Simulation summary

ScHf9N12 (space group P2/m) by r²SCAN => magnetization M 0.00 μ_B/atom
intermetallic HfMn₆Ga₂Sn₄ (space group #191) by r²SCAN => magnetization M 1.57 μ_B/atom